Computed values

Q: What does DFT (r2SCAN) give for Sr2Ag4Ga3Ge in P-4m2?
A: The interband ε2 (3 eV) is 4.5 and the interband ε2 (5 eV) is 4.9.

Q: What does DFT (r2SCAN) give for Sc2Pd2Au in P4/mbm?
A: The interband ε2 (0.5 eV) is 83, the interband ε2 (0.75 eV) is 35, the interband ε2 (1 eV) is 26, the interband ε2 (1.25 eV) is 22, the interband ε2 (1.5 eV) is 17 and the interband ε2 (2 eV) is 12.

Task: estimate the DFT (r2SCAN) result for TiTa3Ge2C2 in P3m1.
Answer: interband ε2 (3 eV) 14 and interband ε2 (5 eV) 12

Q: What does DFT (r2SCAN) give for SrNiIn5 in P4/mmm?
A: The interband ε2 (3 eV) is 9.9 and the interband ε2 (5 eV) is 4.3.

Task: estimate the DFT (r2SCAN) result for Ta3Cr in #71.
Answer: interband ε2 (3 eV) 19 and interband ε2 (5 eV) 14

Task: estimate the DFT (r2SCAN) result for Sc3MoRu4 in P4/mmm.
Answer: interband ε2 (0.5 eV) 70, interband ε2 (0.75 eV) 26, interband ε2 (1 eV) 24, interband ε2 (1.25 eV) 28, interband ε2 (1.5 eV) 35 and interband ε2 (2 eV) 24

Q: What does DFT (r2SCAN) give for LiPd5Tl2 in #139?
A: The interband ε2 (0.5 eV) is 34, the interband ε2 (0.75 eV) is 33, the interband ε2 (1 eV) is 45, the interband ε2 (1.25 eV) is 43, the interband ε2 (1.5 eV) is 38 and the interband ε2 (2 eV) is 18.

Task: estimate the DFT (r2SCAN) result for Ca2Rh2Sn in #127.
Answer: interband ε2 (0.5 eV) 43, interband ε2 (0.75 eV) 23, interband ε2 (1 eV) 19, interband ε2 (1.25 eV) 22, interband ε2 (1.5 eV) 19 and interband ε2 (2 eV) 15

Task: estimate the DFT (r2SCAN) result for Zr4Ni2In5 in #10.
Answer: interband ε2 (0.5 eV) 54, interband ε2 (0.75 eV) 38, interband ε2 (1 eV) 33, interband ε2 (1.25 eV) 29, interband ε2 (1.5 eV) 30 and interband ε2 (2 eV) 22

Q: What does DFT (r2SCAN) give for La2Zn4Al3Sn in #115?
A: The interband ε2 (0.5 eV) is 68, the interband ε2 (0.75 eV) is 46, the interband ε2 (1 eV) is 35, the interband ε2 (1.25 eV) is 31, the interband ε2 (1.5 eV) is 30 and the interband ε2 (2 eV) is 28.

Task: estimate the DFT (r2SCAN) result for Sc3Ag4Ga2 in #12.
Answer: interband ε2 (3 eV) 8.8 and interband ε2 (5 eV) 7.5

Q: What does DFT (r2SCAN) give for LuCdSn in #139?
A: The interband ε2 (0.5 eV) is 28, the interband ε2 (0.75 eV) is 28, the interband ε2 (1 eV) is 29, the interband ε2 (1.25 eV) is 29, the interband ε2 (1.5 eV) is 20 and the interband ε2 (2 eV) is 21.

Task: estimate the DFT (r2SCAN) result for Nb2WSi6 in #21.
Answer: interband ε2 (0.5 eV) 44, interband ε2 (0.75 eV) 21, interband ε2 (1 eV) 12, interband ε2 (1.25 eV) 6.4, interband ε2 (1.5 eV) 10 and interband ε2 (2 eV) 21

Task: estimate the DFT (r2SCAN) result for FeB-type YPt.
Answer: interband ε2 (3 eV) 15 and interband ε2 (5 eV) 7.9

Task: estimate the DFT (r2SCAN) result for SrAu5Ge2 in #71.
Answer: interband ε2 (3 eV) 10 and interband ε2 (5 eV) 6.2

Q: What does DFT (r2SCAN) give for ScAg2In in Fm-3m?
A: The interband ε2 (3 eV) is 15 and the interband ε2 (5 eV) is 7.1.